compound; space group; case; functional; remark; result
NbVMoFe; F-43m; -; r2SCAN; -; "C_abs/V of a small sphere in water (400–700 nm) 9.5 μm²/μm³; C_abs/V of a small sphere in water (700–1350 nm) 3.4 μm²/μm³"
La3Rh2PtIn3; P-62m; -; r2SCAN; -; mean ε2 over 800–2500 nm (interband only, no Drude term) 36
Zr2Cu3Al; P63/mmc; -; r2SCAN; -; "spectral width of the hyperbolic regime 0.00 eV; mean ε2 over 800–2500 nm (interband only, no Drude term) 41"
BaRuSb; P4/nmm; -; r2SCAN; -; mean atomic volume 29 Å³/atom
Ti2MoRu; P4/mmm; -; r2SCAN; -; mean atomic volume 15 Å³/atom
Ti6Pt7Al16; Fm-3m; Ni on the Pt site (Ni_Pt) (site 1 of 2), 1/7 substitution; MS-PBEl; -; energy of substitution 1.2 eV
PuWC2; Pnma; (001) facet, top layer C, then W; r2SCAN; -; surface formation energy 2.0 J/m²
Ce4Sb3; I-43d; -; r2SCAN; -; formation energy per atom -1.3 eV/atom
Pd2Sn; Cmc21; -; HSE06; -; mean atomic volume 17 Å³/atom
CrTl deposited on ZrO2; -; -; r2SCAN with HSE06 band edges; "a learned potential made the glass; doubtful"; Φ_Bp 3.975 eV
amorphous HfSiO4; -; Te on Hf's site; HSE06; "this method failed its lab check; a learned potential made the glass"; "standard deviation of the (+2/+1) charge transition level above the VBM across sites 0.54 eV; standard deviation of the (+1/0) charge transition level above the VBM across sites 0.31 eV; standard deviation of the (0/-1) charge transition level above the VBM across sites 0.29 eV; standard deviation of the (+2/0) charge transition level above the VBM across sites 0.38 eV"
LaCuOS; P4/nmm; -; BEEF-vdW; -; formation energy per atom -2.1 eV/atom
spinel ZnSc2O4; -; O vacancy defect (Vac_O); HSE06; further charges may be stable; "transition level ε(2+/1+) measured from the VBM 3.18 eV; transition level ε(2+/1+) measured down from the CBM 1.70 eV; transition level ε(1+/0) measured from the VBM 3.28 eV; transition level ε(1+/0) measured down from the CBM 1.60 eV"
Ba6Pd5O15; C2; -; HSE06; -; "theoretical direct gap E_g^dir 2.76 eV; theoretical band gap with SOC 2.71 eV"
TaZn2Al; P4/mmm; -; r2SCAN; -; "calculated density 9.44 g/cm^3; energy above the lowest-energy combination of other phases 43 meV per atom; atomisation energy per atom 3.82 eV/atom; electronic density of states at the Fermi level N(E_F) 0.20 per eV per atom"
SrCCl; C2/m; -; r2SCAN; -; "m* of holes at 2° from the normal to (100) 1.9 m_0; hole mass along the b-axis 4.6 m_0"
Mo2ReS3Se3; Cm; -; HSE06+D3(BJ); -; DOS within ~0.2 eV of E_F 0.267 states/eV per atom
tausonite (SrTiO3); -; Ti-on-Sr antisite (Ti_Sr); r2SCAN with HSE06 band edges; "further charges may be stable; The perfect crystal gains by a distortion that a defect or a carrier set off in another calculation, so it is probably unstable at 0 K, and these numbers are for the undistorted form"; "number of unpaired electrons (q = +2) 0.00; number of unpaired electrons (q = +1) 1"
Y2Ir5InB2; P4/mbm; -; r2SCAN; -; "electric field gradient V_zz at B 0.37 ×10²¹ V/m²; boron electric field gradient (EFG) asymmetry parameter 0.86; B quadrupolar coupling constant C_Q (absolute value) 0.362 MHz; highest pure quadrupole resonance frequency of boron 0.202 MHz"
K2TcI4Cl2; C2/m; -; r2SCAN+rVV10; -; theoretical energy gap 1.2 eV
C16H18CuO10; P-1; -; HSE06; -; theoretical direct gap E_g^dir 3.94 eV
NaBS2; R-3c; B-on-S antisite (B_S), site multiplicity 18, Wyckoff letter e, coordinates 0.88 0 0.25; DD-RSH-CAM; -; "transition level ε(1-/2-) measured from the VBM 4.05 eV; transition level ε(1-/2-) measured down from the CBM 0.59 eV"
BaSrH2Cl2; P4mm; -; r2SCAN; -; "electron mass m* in the basal (ab) plane 0.50 m_0; m_e* along c 0.83 m_0"
In(NH3)(NH2)F2; P21/c; electrons; HSE06+SOC; -; "thermopower at 300 K for a doping level of 1e+18 cm⁻³ -391 μV K⁻¹; thermopower at 300 K for a doping level of 1e+19 cm⁻³ -201 μV K⁻¹; thermopower at 300 K for a doping level of 1e+20 cm⁻³ -62 μV K⁻¹"
Lu2OsAg; Fm-3m; -; r2SCAN; -; "PDOS(E_F) of lutetium 5d orbitals per eV per atom of Lu 0.53; PDOS(E_F) of lutetium 4f orbitals per eV per atom of Lu 0.004; PDOS(E_F) of osmium 5d orbitals per eV per atom of Os 0.40; PDOS(E_F) of silver 4d orbitals per eV per atom of Ag 0.068"
C10H10Ag3N3O12S2; Pc; -; r2SCAN+rVV10; -; stiffness coefficient c46 0.4 GPa
BaTi(PO4)2; C2/m; (001) surface; r2SCAN; -; surface formation energy 0.7 J/m²
C13H5Cl4N2S; P-1; -; r2SCAN+rVV10; -; "stiffness coefficient c11 22.5 GPa; stiffness coefficient c12 1.3 GPa; stiffness coefficient c13 2.9 GPa; stiffness coefficient c22 29.9 GPa; stiffness coefficient c23 8.0 GPa; stiffness coefficient c33 51.6 GPa"
Zr3WC4; Cmmm; dilute Cu solute; r2SCAN; -; "dissolution energy of copper 1.70 eV; dissolution energy of copper at saturation 1.70 eV; Cu-induced volume change per dopant atom 9.8 Å3; change in heat of solution ΔH_sol on going from the elemental reference to saturation 0.00 eV"
NiRhB; C2/m; -; r2SCAN; -; bulk elastic modulus 258 GPa
IrPtAl2; Cmmm; -; r2SCAN; -; "stiffness coefficient c44 110 GPa; stiffness coefficient c55 94.1 GPa; stiffness coefficient c66 110 GPa"
C2H12GaN2O11P3; Cc; -; r2SCAN+rVV10 shifted to the HSE06 gap; -; "photon energy hν at the 1 per micron onset of direct absorption 7.70 eV; theoretical onset energy in excess of the band gap E_g 0.70 eV; photon energy hν at the 10 per micron onset of direct absorption 8.76 eV; α_direct at λ = 589 nm 0.00 per μm; limiting efficiency of a 0.5-micrometre-thick solar cell based on the direct absorption spectrum 0.0 %"